Simulation summary

- tetragonal intermetallic MgPd4Al3(114) slab (space group I4/mmm, no. 139): DFT-r2SCAN work function 4.6 eV
- tetragonal hafnium ruthenium silicide Hf2RuSi2(100) slab (space group P4/mbm, no. 127), 12.5 Å thick film: DFT-PBEsol work function 4.2 eV
- tetragonal europium carbide EuC2(001) slab (space group I4/mmm, no. 139), top layer C, then Eu: DFT-r2SCAN work function 4.1 eV
- trigonal palladium germanide Pd25Ge9(10-11) slab (space group P-3, no. 147), top layer Pd, then Pd and Pd: DFT-r2SCAN work function 4.7 eV
- tetragonal intermetallic Zr2ZnIn(110) slab (space group P4/mmm, no. 123), 4.3 Å thick film: DFT (LDA) work function 3.5 eV
- orthorhombic hafnium germanide Hf2Ge3(011) slab (space group Pmmn, no. 59): r²SCAN+rVV10 work function 4.4 eV
- monoclinic intermetallic BaSr3Ir(100) slab (space group P2_1, no. 4), top layer Sr, then Ba: r²SCAN+rVV10 work function 2.4 eV
- monoclinic Zr3TiSe2Te6 (space group P2/m, no. 10), freestanding sheet, 1 monolayer: MVS work function 5.2 eV
- rhombohedral intermetallic Fe2CoNi(11-20) slab (space group R3m, no. 160), 7.4 Å thick film: DFT-PBEsol (remark: doubtful: the cells may differ in a second way, such as a distortion that only some of them made, so their differences needn't come from the stated change) work function 4.2 eV
- intermetallic Ba2ZnIn, (110) thin film, ~14 Å thick, outermost Ba replaced by Sr: DFT-PBEsol work function 3.0 eV
- RuIr3 (space group Pm-3m), (111) surface, 8.8 Å film: r²SCAN+SOC work function 5.4 eV
- trigonal barium hafnium nitride BaHf2N3(01-12) slab (space group P-3m1, no. 164): DFT-PBEsol work function 1.9 eV